DFT results

Sr3Ta2TiO9 (P-3m1)
functional: mBEEF
unit cell volume (Z = 1): 192.0 Å³

Fe2Ni (Immm)
functional: DFT-r2SCAN
remark: doubtful: it relaxed to a cell whose proportions differ from the given one's by over 8%
unit cell volume: 69.16 Å³
number of formula units Z: 2

BaFe2P2 (I4/mmm)
functional: DFT-PBEsol
unit cell volume (10 atoms): 174.1 Å³

Cs3Cu3Sb2 (R-3m)
functional: HSEsol
unit cell volume (hexagonal axes): 812.4 Å³
number of formula units Z: 3

Cu2P (Fm-3m)
functional: r2SCAN+rVV10
unit cell volume: 159.8 Å³
number of formula units Z: 4
volume per atom: 13.32 Å³

NbW2RuC4 (Cmm2)
functional: mBEEF
unit cell volume (Z = 2): 164.5 Å³

TaMo3 (Pm-3m)
functional: DFT-PBE
unit cell volume: 66.93 Å³
number of atoms in the cell: 4

Cd2MgZn5Te8 (Cm)
functional: DFT-r2SCAN
unit cell volume: 984.0 Å³
number of formula units Z: 2

Na2CuAl7 (P4mm)
functional: r2SCAN+rVV10
unit cell volume: 193.6 Å³
number of atoms in the cell: 10
volume per atom: 19.36 Å³

Fe2AlGaGe2 (P4mm)
functional: SevenNet-l3i5 (machine-learned potential)
unit cell volume (6 atoms): 87.48 Å³

W5MnB18 (P3m1)
functional: DFT-r2SCAN
unit cell volume (24 atoms): 216.2 Å³

In2AlGaSe3Te (Pm)
functional: r2SCAN+D3(BJ)
unit cell volume: 228.5 Å³
number of formula units Z: 1
volume per atom: 28.56 Å³